Computed values

With r²SCAN, we obtain for Pt3AuB (space group C2/m) a shear modulus of 45.7 GPa, a Young's modulus of 128 GPa, a Poisson ratio of 0.40, a density of 18.1 g/cm³, a hydrostatic bulk modulus of 218 GPa and a universal anisotropy index of 2.6.

Calculations on BiInO3/LaScO3 on Ba0.5Sr0.5Zr0.5Sn0.5O3(001) with a dielectric-dependent hybrid + SOC yield a hole barrier from the first layer into the second of 0.861 eV, a calculated first layer's gap of 3.39 eV and a calculated second layer's gap of 6.06 eV.

Calculations on C6H16Cu2F4N2O6P2 (space group P21/c) with r²SCAN+rVV10 yield an elastic constant (C44) of 14.2 GPa, an elastic constant (C55) of 7.7 GPa, an elastic constant (C66) of 5.9 GPa, an elastic constant (C15) of 4.4 GPa, an elastic constant (C25) of -2.0 GPa and an elastic constant (C35) of -0.3 GPa.

With HSE06, we obtain for C6H5N5 (space group P-1) a calculated least direct gap of 4.86 eV and a calculated band gap with spin-orbit coupling of 4.84 eV.

Calculations on Ba2CaRhO6 (space group Fm-3m) with r²SCAN yield a shear modulus of 62.2 GPa, a Young's modulus of 159 GPa, a Poisson ratio of 0.28, a density of 5.87 g/cm³, a hydrostatic bulk modulus of 119 GPa and a universal anisotropy index of 0.27.

With HSE06, we obtain for Ag2In2Te3Se (space group C2) a calculated least direct gap of 0.95 eV, a calculated band gap with spin-orbit coupling of 0.76 eV and a calculated least direct gap with spin-orbit coupling of 0.76 eV.

With HSE06, we obtain for La2O2(CN2) (space group P-3m1) a calculated band gap of 5.1 eV.

Calculations on Y3Pt4Ga2 (space group C2/m) with r²SCAN yield an electrons per atom (filled shells, Ga 4p) of 2.3 and a band centre from the Fermi level (filled shells, Ga 4p) of -3.16 eV.

With r²SCAN, we obtain for Ca3Pd2Ga4 (space group C2/m) an absorption of a small sphere in water (400 to 700 nm) of 25 μm²/μm³ and an absorption of a small sphere in water (700 to 1350 nm) of 5.2 μm²/μm³.

With r²SCAN shifted to the HSE06 gap, we obtain for Ag9AlS6 (space group P1) a calculated onset above band gap of 0.09 eV, an onset of direct absorption at 10 per μm of 2.44 eV, a direct absorption at 589 nm of 7.4 per μm and an efficiency of an ideal solar cell 0.5 μm thick by direct absorption of 28.6 %.

Calculations on Ta5Mn4Ru (space group P4/mmm) with r²SCAN yield an absorption of a small sphere in water (400 to 700 nm) of 7.1 μm²/μm³ and an absorption of a small sphere in water (700 to 1350 nm) of 2.7 μm²/μm³.

With r²SCAN+U, we obtain for CaLa2CoO6 (space group P21/c) a quadrupole coupling size (La) of 58.7 MHz, a highest NQR line (La) of 12.5 MHz, a field gradient Vzz (Co) of 14.5 ×10²¹ V/m², a field gradient's asymmetry (Co) of 0.22, a quadrupole coupling size (Co) of 148 MHz and a highest NQR line (Co) of 31.5 MHz.

Calculations on KIn2NpI6 (space group R3) with r²SCAN+rVV10 yield an electron density of states mass of 18 m_e, an effective density of conduction states at 300 K of 1.9e+21 per cm³, a distance to the next conduction band of its spin of 0.05 eV, a distance to the conduction bottom of the other spin of 0.78 eV, a hole mass of 1.7 m_e and a hole density of states mass of 0.85 m_e.

Calculations on LiYS2 (space group R-3m) with r²SCAN yield an elastic constant (C11) of 120 GPa, an elastic constant (C12) of 32.7 GPa, an elastic constant (C13) of 22.2 GPa, an elastic constant (C33) of 78.2 GPa, an elastic constant (C44) of 21.3 GPa and an elastic constant (C14) of -6.4 GPa.

With r²SCAN, we obtain for Ti5GaSb2 (space group I4/mcm) a rms displacement along one axis at 298 K (Ti) of 0.074 Å, a rms displacement along one axis at 298 K (Ga) of 0.072 Å and a rms displacement along one axis at 298 K (Sb) of 0.072 Å.

With r²SCAN, we obtain for ordered Zr0.75Ti0.25Ru (space group Pmmm) a states at the Fermi level of 0.25 per eV per atom.